Computed values

r²SCAN run on AuGa2InO6 [#12] finished: unit cell volume (Z = 2) = 233.0 Å³
PBEsol run on rocksalt scandium monosulfide finished: cell volume (Z = 4) = 136.8 Å³
r2SCAN+D3 run on Ba9O30SrTi10 [#75] finished: unit cell volume = 635.0 Å³, number of formula units Z = 1
r²SCAN run on As6Be2Zn7 [#4] finished: cell volume = 543.0 Å³, number of atoms in the cell = 30
r²SCAN run on L12 CrNi3 finished: cell volume = 43.92 Å³, number of atoms in the cell = 4
r²SCAN run on IrSnTa [#216] finished: cell volume (Z = 4) = 237.5 Å³
r²SCAN run on ordered Ta0.5Nb0.5P [#187] finished: unit-cell volume = 63.61 Å³, number of atoms in the cell = 4
PBEsol run on PtYZn [#107] finished: conventional cell volume (6 atoms) = 111.6 Å³
LDA run on B2 CaPd finished: volume of the unit cell = 39.49 Å³, number of atoms in the cell = 2, volume per atom = 19.74 Å³
optB88-vdW run on B2 cesium auride finished: unit cell volume = 77.06 Å³, number of atoms in the cell = 2
vdW-DF-cx run on L12 YPt3 [Pm-3m] finished: unit cell volume (4 atoms) = 67.60 Å³, volume per atom = 16.90 Å³
PBE run on Co3RhSi4 [#146] finished: volume of the unit cell (hexagonal axes) = 276.2 Å³, number of formula units Z = 3
PBEsol run on PtSeS [P21/c] finished: volume of the unit cell = 255.8 Å³, number of atoms in the cell = 12
r²SCAN run on O11S4 [#1] finished: unit cell volume = 880.2 Å³, number of formula units Z = 4
r2SCAN+rVV10 run on AgGaZn [#107] finished: volume of the conventional unit cell = 96.03 Å³, number of formula units Z = 2, volume per atom = 16.00 Å³
HSE06 run on Cs2F6RbSb [#225] finished: volume of the conventional unit cell = 932.7 Å³, number of formula units Z = 4, volume per atom = 23.32 Å³
PBEsol run on MgCo2In [P4/mmm] finished: unit cell volume = 55.31 Å³, number of atoms in the cell = 4, volume per atom = 13.83 Å³
PBE run on CoFe2Pd [#123] finished: cell volume (Z = 1) = 50.77 Å³
PET-OMAD-S (machine-learned potential) run on B6Mo2V [#166] finished: unit-cell volume (hexagonal axes) = 224.8 Å³, number of atoms in the cell = 27
PBEsol run on BrCsGeI2 [#123] finished: unit cell volume (5 atoms) = 189.7 Å³
r²SCAN run on FeMn4Ta5 [#123] finished: unit cell volume = 141.4 Å³, number of atoms in the cell = 10
r²SCAN run on Nb6PtW [#139] finished: conventional cell volume (Z = 2) = 277.6 Å³
PET-OMat-S (machine-learned potential) run on Cd2Hg2S5Zn [#44] finished: unit cell volume (20 atoms) = 503.5 Å³
PET-OMat-S (machine-learned potential) run on D022 Ni3Ta [I4/mmm] finished: unit cell volume (8 atoms) = 98.50 Å³, volume per atom = 12.31 Å³